Formula; Space group; Functional; Result
NbFeSb; F-43m; r2SCAN; "volume of the conventional unit cell 208.0 Å³; number of atoms in the cell 12"
Sr₂ZrTiO₆; P4mm; PBEsol; "cell volume V 130.7 Å³; number of formula units Z 1"
C2ClNO; P-1; vdW-DF-cx; "unit cell volume 160.2 Å³; number of formula units Z 2"
K2MgBr2I2; I4/mmm; SevenNet-0 (machine-learned potential); "volume of the conventional unit cell 513.4 Å³; number of atoms in the cell 14"
CuZnO₂; P3m1; SevenNet-0 (machine-learned potential); "unit cell volume 96.17 Å³; number of formula units Z 2"
Co₇(TeO₃)₄Br₆; C2/c; r2SCAN+U; unit cell volume (Z = 4) 2175 Å³
Ba₃C; P6₃/mcm; PBEsol; conventional cell volume (8 atoms) 352.9 Å³
CaRhZnGa2; I-4m2; r2SCAN; "cell volume 182.5 Å³; number of formula units Z 2"
CaBePF; P4/nmm; r2SCAN; "volume of the unit cell 116.6 Å³; number of formula units Z 2"
FePt₂Ni; P4/mmm; PBE; unit cell volume (Z = 1) 54.77 Å³
rock-salt TiC; Fm-3m; r2SCAN; "cell volume 81.24 Å³; number of formula units Z 4; volume per atom 10.15 Å³"
Ga3B2As4Sb; Cm; HISS; unit cell volume (20 atoms) 389.1 Å³
3R-MoSe₂; -; r2SCAN+rVV10; "volume of the unit cell (hexagonal axes) 185.8 Å³; number of atoms in the cell 9"
ordered HgTe₀.₈S₀.₂; R3m; r2SCAN+rVV10; "unit cell volume (hexagonal axes) 984.9 Å³; number of atoms in the cell 30; volume per atom 32.83 Å³"
In₄AsP₃; P-43m; MACE-MPA-0 (machine-learned potential); "conventional cell volume 219.0 Å³; number of formula units Z 1"
K2PuCl6; P-3m1; HISS; "volume of the conventional unit cell (Z = 1) 270.6 Å³; volume per atom 30.07 Å³"
Ge₃Si; Pmma; PBEsol; "conventional cell volume 176.0 Å³; number of formula units Z 2; volume per atom 22.00 Å³"
Zn₂GaO₂N; Cmc2₁; r2SCAN; unit cell volume (Z = 4) 279.6 Å³
Zr₄MoGe₃; I4/mcm; r2SCAN+rVV10; "unit cell volume (32 atoms) 586.4 Å³; volume per atom 18.33 Å³"
MoAl; Cmmm; PBEsol; unit-cell volume (Z = 2) 59.78 Å³
CaCu₃HfTc₃O₁₂; P1; r2SCAN+U; "unit-cell volume 230.6 Å³; number of atoms in the cell 20; volume per atom 11.53 Å³"
Na2MoPdAs2; Pccm; r2SCAN; unit-cell volume (Z = 2) 240.7 Å³
Ac3In; P63/mmc; r2SCAN; "unit cell volume (8 atoms) 308.7 Å³; volume per atom 38.59 Å³"
Ni₅Cu₃In₄; P3m1; PET-OMat-S (machine-learned potential); cell volume V (Z = 1) 171.7 Å³